Computed values

Compound & Symmetry & Theory & Remark & Result \\
\hline
Cu4Au2Al & I4/mmm & r2SCAN meta-GGA & - & interband imaginary permittivity ε″ at 3 eV 8.9; interband imaginary permittivity ε″ at 5 eV 5.9 \\
ZrLu$_{2}$O$_{5}$ & #1 & r2SCAN meta-GGA & - & formation energy per atom -3.82 eV atom⁻¹ \\
Al$_{2}$CaLi$_{2}$O$_{2}$N$_{2}$ & #84 & an estimate of Ce³⁺'s light (r2SCAN+U ΔSCF and a learned potential's force constants) & - & estimated ΔE$_{Stokes}$(Ce³⁺) 0.19 eV; estimated FWHM of each of the two Ce³⁺ emission bands at 300 K 178 meV \\
Ir$_{8}$YSr$_{3}$ & #160 & r2SCAN meta-GGA & metallic, and in good metals electrons carry most of the heat & bulk-to-shear modulus ratio 2.95; P-wave velocity V$_{P}$ 4.22 km/s; transverse sound velocity 2.04 km/s; average speed of sound 2.29 km/s; θ$_{Debye}$ 257 K; minimum phonon thermal conductivity 0.66 W m-1 K-1 \\